Y2NiIr4P3 [P-4m2, no. 115] by DFT-r2SCAN → computed band gap in the presence of spin-orbit coupling 0.00 eV
Y5Rh2Pd [I4/mcm] by DFT-r2SCAN → magnetic moment 0.1 Bohr magnetons per atom
cooperite (PtS), at 3 GPa by DFT-r2SCAN → cell length a 3.460 Å, lattice parameter c 6.109 Å, ρ_calc 10.32 g/cm3, average nearest-neighbor distance 2.308 Å, shortest Pt–neighbor distance in the first coordination shell 2.308 Å, distance from platinum to the furthest atom in its first coordination sphere 2.308 Å; vs experiment: PtS (P42/mmc) at ambient pressure: density = 10.04 g/cm³ (298 K); PtS (tetragonal, P42/mmc) at ambient pressure: a = 3.48, c = 6.11 Å (X-ray diffraction)
NbVCTe2 [P3m1, no. 156] by r2SCAN+rVV10 → Fermi-level DOS projected onto Nb 4d orbitals (per eV per Nb atom) 0.30, Fermi-level DOS projected onto V 3d orbitals (per eV per V atom) 0.56, Fermi-level DOS projected onto C 2p orbitals (per eV per C atom) 0.029, Fermi-level DOS projected onto Te 5s orbitals (per eV per Te atom) 0.004, Fermi-level DOS projected onto Te 5p orbitals (per eV per Te atom) 0.13
Y6MgIn [P4/mmm, no. 123] by DFT-r2SCAN → L* (CIELAB colour) 78, a* 0.00, CIELAB b* 14, chroma (C*ab) 14
Cs2Pb2Po(CO3)F2 [P-6m2, no. 187] by DFT-r2SCAN → ρ_calc 6.24 g/cm3, decomposition energy ΔEd (compound minus competing phases) 30 meV atom⁻¹, E_coh per atom 4.23 eV/atom
ZrPd15Bi4 [P4/mmm] by DFT-r2SCAN → ε2^inter(0.5 eV) 46, ε2^inter(0.75 eV) 40, ε2^inter(1 eV) 33, ε2^inter(1.25 eV) 27, ε2^inter(1.5 eV) 27, ε2^inter(2 eV) 33
LiCaMoF6 [P42nm, no. 102] by r2SCAN+U → ΔHf -3.3 eV/atom
Zr2Pd4Pt [C2/m] by DFT-r2SCAN → wavelength of the reflectance dip 580 nm, R at the reflectance dip 46 %
Ta2TeSe2 [P21/m] by r2SCAN+rVV10 → unscreened plasma frequency along a 1.16 eV, b-axis plasma energy ħω_p 2.28 eV, plasma frequency along the c axis 1.21 eV, largest plasma energy ħω_p along any direction 2.28 eV
C14H8Br6 [P-1, no. 2] by r2SCAN+rVV10 shifted to the HSE06 gap → refractive index at 589 nm in a direction 28° from the a axis 1.82, principal refractive index at 589 nm (axis inclined 49° to c) 2.06, principal refractive index at 589 nm (axis inclined 48° to c) 2.19
Y3CuGa3Si2 [P-62m] by DFT-r2SCAN → plasma energy 3.71 eV, rms Fermi velocity ⟨v_F²⟩^(1/2) 5.43 ×10⁵ m/s, bulk resistivity × electron mean free path 20.3 ×10⁻¹⁶ Ω m², ħω_p,min 3.30 eV, ωp,max 3.89 eV, resistivity scaling figure of merit ρλ for the best axis 18.3 ×10⁻¹⁶ Ω m²
rock salt CaSe by r2SCAN+D4 → volume per atom 26 Å³ per atom
hexagonal InN (10-10) covered by orthorhombic MoO3 (100) by r2SCAN+rVV10 → interfacial work of separation 0.54 J/m2, shortest distance across the interface 2.25 Å, interface dipole 1.42 eV
Ba4Ta2WO12 [R3m, no. 160] by r2SCAN+SOC → valence-band spin splitting 0.00 meV, spin splitting of the conduction band 0.00 meV, conduction-band spin-splitting coefficient α 0.13 eV Å
CuGaSnSe4 [I-4, no. 82] by r2SCAN+rVV10 → mh* (ab plane) 0.83 m0, hole effective mass along the c axis 0.85 m0
chalcopyrite-type ZnSnSb2, Mn replacing Sn (MnSn), 25% Mn by rMS-RPBEl (remark: doubtful: the moment doesn't fit the electron count, so bands are partly filled on this k-mesh) → total magnetization of the cell 3.658 μ_B, highest spin magnetic moment among all atomic sites 4.006 μ_B
kagome Fe3Sn2 [R-3m] by optB86b-vdW → spin moment at the Fe site 2.12 μ_B; vs experiment: ordered moment = 2.02 μB (rhombohedral, for Fe, 4.2 K)
Cs2PuTa3O12 [R-3m, no. 166] by DFT-r2SCAN → volume per atom 16 Å³ per atom
Al3GeCN3(010) surface [Pm, no. 6] by DFT-r2SCAN → VBM depth below vacuum 4.6 eV
CsKAuSb [P21/m] by r2SCAN+D3(BJ)-ATM (remark: doubtful) → average ε∞ 6.608, orientationally averaged refractive index in the long-wavelength limit 2.571
pseudowollastonite-type BaGeO3 [C2/c], F on O's site, site 8f at 0.22 0.41 0.39 by r2SCAN with HSE06 band edges → ZPL energy for hole capture by the -1 charge state 3.33 eV, Franck-Condon shift dFC for capture of a hole by a center of charge -1 1.57 eV, mean phonon energy of the q → q + 1 hole-capture transition with q = -1 45 meV, lower bound to the Huang-Rhys S factor for hole capture at a centre in charge state -1 34.6, classical hole capture barrier from the configuration coordinate diagram (initial charge -1) 0.49 eV, free-to-bound emission peak (radiative hole capture, initial q = -1) 1.76 eV
CaPd3Sn2 [Pnma, no. 62] by DFT-r2SCAN → volume per atom 20 Å³ per atom
MoCo5 [Cmmm, no. 65], on the lattice of MoPd5 by BLYP (remark: doubtful) → near-Fermi-level density of states (DOS, window half-width ≈ 0.2 eV) 1.726 states/eV per atom, spin polarization around the Fermi energy -52.61 %, highest spin magnetic moment among all atomic sites 1.568 μ_B